We ran r2SCAN on Heusler Co2FeGe (Fm-3m) and found that its pressure derivative of the highest mode frequency is 2.6 cm-1/GPa, its mode Grüneisen parameter of the highest-frequency phonon is 2.18, its γ$_{min}$ for phonon modes with ω ≥ 50 cm-1 is 2.0 and its bulk modulus of elasticity is 210 GPa.